Computed values

With HISS, we obtain for TaTiAu8 (Cmmm) a unit cell volume of 346.4 Å³, a number of formula units Z of 2 and a volume per atom of 17.32 Å³.

With GGA-PBE, we obtain for InAl2P3 (indium aluminum phosphide) (P3m1, trigonal) a unit-cell volume (Z = 1) of 135.6 Å³.

Calculations on the Mg-La-Cu compound MgLaCu (P4/nmm, tetragonal) with MS0 yield a unit-cell volume (Z = 2) of 139.9 Å³ and a volume per atom of 23.31 Å³.

Calculations on alpha-magnesium bismuthide (P-3m1, trigonal) with r2SCAN+D3 yield a unit-cell volume of 136.3 Å³ and a number of atoms in the cell of 5.

Calculations on AuCuSn2 (P-3m1) with GGA-PBEsol yield a volume of the conventional unit cell (Z = 1) of 82.34 Å³ and a volume per atom of 20.59 Å³.

Calculations on SnZnS2 (P-3m1) with PET-MAD-S 1.6 (machine-learned potential) yield a unit cell volume (4 atoms) of 81.15 Å³.

Calculations on rock-salt lithium bromide with GGA-PBEsol yield a cell volume (8 atoms) of 158.4 Å³.

With DFT-LDA, we obtain for Pt1 S2 Sn1 Te2 (P3m1, trigonal) (remark: doubtful: it relaxed to a cell whose proportions differ from the given one's by over 8%) a unit cell volume (6 atoms) of 139.4 Å³.

With vdW-DF-cx, we obtain for Cl2 H1 Li1 (R-3m, rhombohedral) a unit cell volume (hexagonal axes, 12 atoms) of 216.7 Å³ and a volume per atom of 18.06 Å³.

With r2SCAN meta-GGA, we obtain for Ca4MgNi3H12 (calcium magnesium nickel hydride) (Im-3m, cubic) a cell volume (Z = 2) of 369.6 Å³ and a volume per atom of 9.240 Å³.

With GGA-PBEsol, we obtain for NbZrN2 (niobium zirconium nitride) (P-6m2, hexagonal) a cell volume V (Z = 1) of 45.09 Å³.

Calculations on Sr2TcO4 (strontium technetium oxide) (I4/mmm, tetragonal) with r2SCAN meta-GGA yield a conventional cell volume (14 atoms) of 195.3 Å³ and a volume per atom of 13.95 Å³.

Calculations on SrNbSb2 (strontium niobium antimonide) (R-3m, rhombohedral) with PET-OMAD-S (machine-learned potential) yield a unit cell volume (hexagonal axes, 12 atoms) of 323.4 Å³.

Calculations on bct indium with PET-OMat-S (machine-learned potential) (remark: doubtful) yield a unit-cell volume (2 atoms) of 55.32 Å³.

With r2SCAN meta-GGA, we obtain for CuAuTlP2 (copper gold thallium phosphide) (Cmcm, orthorhombic) a unit-cell volume of 401.6 Å³ and a number of formula units Z of 4.

With r2SCAN meta-GGA, we obtain for the La-Rh-Al compound La2Rh3Al5 (Ibam, orthorhombic) a volume of the conventional unit cell (40 atoms) of 764.8 Å³.